First-principles data

At the r²SCAN level, TlCuBr2F in P4/mmm shows an energy above the convex hull of 60 meV/atom, an atomisation energy per atom of 2.92 eV atom⁻¹, an electronic DOS g(EF) of 0.26 per eV per atom, an unrenormalized Sommerfeld coefficient γ0 of 3.05 mJ/(mol K²), a mass per unit volume of 6.70 g/cm^3 and a heat of formation with spin-orbit effects included of -0.981 eV atom⁻¹.
At the r²SCAN level, WMoNiP3 in C2/m shows an energy above the convex hull of 66 meV/atom, an atomisation energy per atom of 5.24 eV atom⁻¹, an electronic DOS g(EF) of 0.41 per eV per atom, an unrenormalized Sommerfeld coefficient γ0 of 5.82 mJ/(mol K²), a mass per unit volume of 8.52 g/cm^3 and a heat of formation with spin-orbit effects included of -0.499 eV atom⁻¹.
According to r²SCAN, BaAlSn2 in #63 has an energy above the convex hull of 47 meV/atom, an atomisation energy per atom of 3.51 eV atom⁻¹, an electronic DOS g(EF) of 0.37 per eV per atom, an unrenormalized Sommerfeld coefficient γ0 of 3.48 mJ/(mol K²), a mass per unit volume of 5.46 g/cm^3 and a heat of formation with spin-orbit effects included of -0.476 eV atom⁻¹.
According to r²SCAN, Na3CeZr2S6 in #12 has an energy above the convex hull of 51 meV/atom, an atomisation energy per atom of 4.84 eV atom⁻¹, an electronic DOS g(EF) of 0.36 per eV per atom, an unrenormalized Sommerfeld coefficient γ0 of 10.2 mJ/(mol K²) and a mass per unit volume of 3.75 g/cm^3.
According to r²SCAN, V3Ru3Pt2 in Pmmm has an energy above the convex hull of 46 meV/atom, an atomisation energy per atom of 5.92 eV atom⁻¹, an electronic DOS g(EF) of 0.60 per eV per atom, an unrenormalized Sommerfeld coefficient γ0 of 11.28 mJ/(mol K²), a mass per unit volume of 12.68 g/cm^3 and a heat of formation with spin-orbit effects included of -0.391 eV atom⁻¹.
According to r²SCAN, NbRhPtZn in #119 has an energy above the convex hull of 15 meV/atom, an atomisation energy per atom of 5.39 eV atom⁻¹, an electronic DOS g(EF) of 0.35 per eV per atom, an unrenormalized Sommerfeld coefficient γ0 of 3.28 mJ/(mol K²), a mass per unit volume of 12.72 g/cm^3 and a heat of formation with spin-orbit effects included of -0.631 eV atom⁻¹.
At the r2SCAN+U level, CuMn7(PO4)12 in #1 shows an energy above the convex hull of 116 meV/atom, an electronic DOS g(EF) of 0.29 per eV per atom, an unrenormalized Sommerfeld coefficient γ0 of 46.9 mJ/(mol K²) and a mass per unit volume of 3.39 g/cm^3.
According to r2SCAN+rVV10, BaNiIn in #11 has an energy above the convex hull of 94 meV/atom, an atomisation energy per atom of 3.56 eV atom⁻¹, an electronic DOS g(EF) of 0.64 per eV per atom, an unrenormalized Sommerfeld coefficient γ0 of 4.53 mJ/(mol K²) and a mass per unit volume of 6.10 g/cm^3.